Simulation summary

Calculations on Li$_{2}$ClBr (P3m1, No. 156) with SevenNet-l3i5 (machine-learned potential) yield a unit-cell volume of 93.98 Å³ and a number of formula units Z of 1.

Calculations on UCo$_{2}$Ni$_{2}$Pb intermetallic (Imm2, No. 44) with GGA-PBEsol yield a unit cell volume (12 atoms) of 168.9 Å³ and a volume per atom of 14.08 Å³.

With r2SCAN+rVV10, we obtain for CdHg$_{2}$Te$_{2}$S (I$\bar{4}$m2, No. 119) a unit cell volume of 377.4 Å³ and a number of atoms in the cell of 12.

With GGA-PBE, we obtain for simple cubic Bi (Pm-3m) a volume of the conventional unit cell of 35.21 Å³ and a number of atoms in the cell of 1.